Simulation summary

With r2SCAN, we obtain for orthorhombic V2CoIr5 (space group Pbam, #55) a density of states at the Fermi energy of 0.41 per eV per atom. Calculations on hexagonal Y3RhIrPtZn3 (space group P-6, #174) with r2SCAN yield an E_f of -0.84 eV per atom. Calculations on monoclinic RbScTi2O6 (space group C2/c, #15) with r2SCAN yield a minimum titanium–oxygen bond distance d_min of 1.79 angstrom, a minimum scandium–oxygen bond distance d_min of 1.97 angstrom and a minimum rubidium–oxygen bond distance d_min of 2.85 angstrom. With Boltzmann equation in r²SCAN+rVV10, we obtain for trigonal ordered CdSe0.5S0.5 (space group P3m1, #156) an off-diagonal fraction κ_OD/κ_L at 300 K (BTE, r2SCAN) of 0.91 %, a ratio of maximum to minimum directional lattice thermal conductivity at 300 K from the Boltzmann transport equation with the r2SCAN functional of 1.07, a smallest principal value of the lattice thermal conductivity tensor at 300 K from the Boltzmann transport equation with r²SCAN of 6.13 W m-1 K-1, an average phonon linewidth-to-frequency ratio at 300 K from the Boltzmann transport equation with r2SCAN of 1.91 % and a mean phonon thermal conductivity κ_ph at 300 K calculated using r2SCAN with van der Waals corrections of 6.4 W m-1 K-1. Calculations on orthorhombic ordered W0.5Mo0.5Pt (space group Pmm2, #25) with r2SCAN yield an elastic constant C11 of 575 GPa, an elastic constant C12 of 163 GPa, an elastic constant C13 of 188 GPa, an elastic constant C22 of 610 GPa, an elastic constant C23 of 191 GPa and an elastic constant C33 of 519 GPa. With r²SCAN with HSE06 band edges, we obtain for N_C in orthorhombic aluminum tetraoxycarbide (Al4CO4) (space group Cmc2_1, #36) (remark: further charges may be stable) an unpaired electron number in the q = +1 state of 0.00 and an unpaired electron number in the q = 0 state of 1. Calculations on tetragonal CaPd2InGa (space group P4/nmm, #129) with r2SCAN yield an ε_2^inter(3 eV) of 5.5 and an ε_2^inter(5 eV) of 4.9. Calculations on cubic perovskite strontium ferrate(IV) (uniaxially strained by +1.5% along [001]) with MACE-MPA-0 (machine-learned potential) yield an elastic strain energy of 1.502 meV atom⁻¹ and a uniaxial normal stress (compression negative) of 2.625 GPa. With r2SCAN, we obtain for ScFeZn11 (space group C2/m) a density of states at the Fermi energy of 0.32 per eV per atom. With r2SCAN, we obtain for Ba2PbNpO6 (space group C2/m) a Np spin moment magnitude (with SOC) of 0.97 Bohr magnetons. With r2SCAN, we obtain for the orthorhombic HoCo2In (100) surface (space group Pmma, #51) (HoCoIn-terminated, with Co beneath) a WF of 3.76 eV. With r2SCAN, we obtain for orthorhombic Y4Cu3Ag (space group Pmmm, #47) an elastic constant C11 of 119 GPa, an elastic constant C12 of 52.3 GPa, an elastic constant C13 of 52.1 GPa, an elastic constant C22 of 122 GPa, an elastic constant C23 of 49.0 GPa and an elastic constant C33 of 122 GPa. With r2SCAN, we obtain for monoclinic barium tetrafluoroborate (Ba(BF4)2) (space group C2/m, #12) an average linear thermal expansion coefficient at 100 K of 19.9 ppm/K, an average linear thermal expansion coefficient at 200 K of 24.0 ppm/K, an average linear thermal expansion coefficient at 300 K of 25.0 ppm/K and an average linear thermal expansion coefficient at 400 K of 26.0 ppm/K. With r²SCAN+rVV10, we obtain for tetragonal Cs2RbCa2Cl7 (space group I4/mmm, #139) an E_f of -2.60 eV per atom. Calculations on V vacancy in tetragonal scheelite BiVO4 (space group I41/a) (in the growth that favours it most) with r²SCAN with HSE06 band edges yield a defect formation energy at the valence band maximum (q = +2) of 2.45 eV, a defect formation energy at the valence band maximum (q = 0) of 5.26 eV, a defect formation energy at the valence band maximum (q = -1) of 6.49 eV, a defect formation energy at the valence band maximum (q = -2) of 8.26 eV, a defect formation energy at the valence band maximum (q = -3) of 9.95 eV and a defect formation energy at the valence band maximum (q = -5) of 12.41 eV. With r²SCAN+U+rVV10, we obtain for tetragonal Tl3Mn2Cl2F5 (space group I4/mmm, #139) an AFM–PM transition temperature T_N of 38 K, a T_ord (mean field) of 77 K, a Curie–Weiss temperature of -85 K, a magnon band width of 8.0 meV and a speed of the fastest magnons of 3.2 km s⁻¹. With r²SCAN+U, we obtain for cubic HfVF6 (space group Fm-3m, #225) a convex hull distance ΔE_hull of 0.0 meV atom⁻¹, a ρ of 4.22 g/cm3 and a formation enthalpy with spin-orbit coupling of -3.680 eV per atom. With r²SCAN+rVV10, we obtain for InS (space group R3m) a highest phonon frequency ω_max of 279 1/cm, a highest LO phonon frequency at Γ of 278 1/cm, a mean vibrational frequency of 144 1/cm, a Debye temperature from the mean phonon frequency of 276 K, a maximum phonon gap width Δω_max of 0 1/cm and a vibrational zero-point energy of 26.8 meV atom⁻¹. Calculations on hexagonal Sr4OBr6 (space group P6_3mc, #186) (at T = 600 K) with r²SCAN+rVV10 yield a phononic part of the thermal conductivity for heat flow along the crystallographic a axis of 0.53 W m-1 K-1, a lattice thermal conductivity along the b axis of 0.53 W m-1 K-1 and a lattice thermal conductivity κ_l in the c direction of 0.52 W m-1 K-1. With r2SCAN, we obtain for Ba2Sc2O5 (space group Pbam) a mean phonon frequency ⟨ω⟩ for Ba atoms of 106 1/cm, a mean phonon frequency ⟨ω⟩ for Sc atoms of 305 1/cm and a mean phonon frequency ⟨ω⟩ for O atoms of 354 1/cm. With r²SCAN+rVV10, we obtain for Fd-3m TiW(111) [bcc (111)] on P4/mmm PdHg(110) a W_sep of 3.30 J/m^2, a d_min (film–substrate) of 2.57 angstrom and a V_CPD of -1.24 eV. Calculations on positive charge carriers (holes) in rhombohedral CBBF (CsBe2(BO3)F2) (space group R32, #155) with r²SCAN with spin–orbit coupling yield a Seebeck coefficient at 900 K and a carrier concentration of 1e+18 cm⁻³ of 830 uV/K, a Seebeck coefficient at 900 K and a carrier concentration of 1e+19 cm⁻³ of 632 uV/K, a Seebeck coefficient at 900 K and a carrier concentration of 1e+20 cm⁻³ of 433 uV/K and a Seebeck coefficient at 900 K and a carrier concentration of 1e+21 cm⁻³ of 237 uV/K. With r2SCAN, we obtain for ZrMnGa (space group Imma) an orbital-resolved DOS at E_F for Zr 4d (eV⁻¹ per Zr atom) of 0.75, an orbital-resolved DOS at E_F for Mn 3d (eV⁻¹ per Mn atom) of 0.81, an orbital-resolved DOS at E_F for Ga 4s (eV⁻¹ per Ga atom) of 0.032 and an orbital-resolved DOS at E_F for Ga 4p (eV⁻¹ per Ga atom) of 0.20. Calculations on a random mixed crystal of Ga0.491Al0.509As (space group F-43m, #216) with HSE06 yield a band gap from the valence band maximum to the conduction band edge at X of 2.07 eV and a L-valley energy gap measured from the VBM of 2.22 eV. With HSE06, we obtain for tetragonal BeCdGe2As4 (space group I-42m, #121) a computed energy band gap of 0.21 eV. With r2SCAN, we obtain for kyawthuite (BiSbO4) (space group C2/c) an electron-phonon contribution to the band gap temperature coefficient at 300 K (fixed lattice) of -0.73 meV/K, an explicit (electron-phonon) part of the zero-point shift of E_g of -429 meV and a constant-volume vibrational band-gap renormalisation at 300 K of -555 meV. Calculations on Cu2Ag5 (space group I4/mmm) with r2SCAN yield a bulk elastic modulus of 114 GPa. Calculations on monoclinic Cs2AcLaSe3S (space group Pm, #6) with PET-MAD-S 1.6 (machine-learned potential) yield a transverse acoustic velocity v_T in polycrystalline form of 1.979 km s⁻¹ and a Θ_D (elastic) of 197.9 K. Calculations on tetragonal Mo2Fe (space group I4/mcm, #140) with r2SCAN yield a V_zz at the Mo nucleus of -3.30 ×10²¹ V/m², a η of the EFG at Mo of 0.29, a Mo NQCC (absolute value) of 1.76 MHz, a highest Mo NQR frequency of 0.518 MHz, a V_zz at the Fe nucleus of -1.42 ×10²¹ V/m² and a η of the EFG at Fe of 0.00. Calculations on tetragonal Nb3As (space group P4_2/n, #86) with r2SCAN yield a degree of elongation of the equilibrium particle shape of 1.19, a flatness of the crystal's equilibrium form of 1, a proportion of the equilibrium particle surface occupied by the dominant facet type of 44 %, a surface energy weighted by Wulff facet area fractions of 1.94 J/m^2, a formation energy of a 5 nm nanoparticle of -0.239 eV per atom and a Wadell sphericity of the Wulff polyhedron of 0.94. Calculations on hexagonal YAg2Al3 (space group P6/mmm, #191) with r2SCAN yield a plasma energy ħω_p of 4.38 eV, a Fermi-surface rms average of v_F of 7.72 ×10⁵ m/s, an interconnect figure of merit ρλ of 20.3 ×10⁻¹⁶ Ω m², an ω_p,min of 4.14 eV, a max. plasma freq. of 4.50 eV and a best-axis ρλ of 18.4 ×10⁻¹⁶ Ω m². Calculations on Cu3AsTe2Se2 (space group C2) with HSE06 (remark: doubtful) yield a computed direct gap E_g,dir of 0.259 eV.